With TM, we obtain for TiAl3-type Pt3V (spin-unpolarized) (remark: doubtful: it includes the strain energy of another functional's geometry) an energy relative to the ferromagnetically initialized configuration of 16.15 meV per V atom.